DFT results

Calculations on cubic Ga2Co3CrV2 in Pn-3m, cubic with r²SCAN yield a volume-normalized absorption cross section of a small nanosphere in water (400–700 nm) of 6.9 μm²/μm³ and a volume-normalized absorption cross section of a small nanosphere in water (700–1350 nm) of 2.6 μm²/μm³.
With r²SCAN, we obtain for hexagonal Rh6Ge2Si in P-62m, hexagonal a volume-normalized absorption cross section of a small nanosphere in water (400–700 nm) of 17 μm²/μm³ and a volume-normalized absorption cross section of a small nanosphere in water (700–1350 nm) of 3.7 μm²/μm³.
Calculations on SrRhGa2 in R-3m with r²SCAN yield a volume-normalized absorption cross section of a small nanosphere in water (400–700 nm) of 26 μm²/μm³ and a volume-normalized absorption cross section of a small nanosphere in water (700–1350 nm) of 4.8 μm²/μm³.
Calculations on tetragonal AuPt2Ti2 in P4/mbm, tetragonal with r²SCAN yield a volume-normalized absorption cross section of a small nanosphere in water (400–700 nm) of 14 μm²/μm³ and a volume-normalized absorption cross section of a small nanosphere in water (700–1350 nm) of 4.7 μm²/μm³.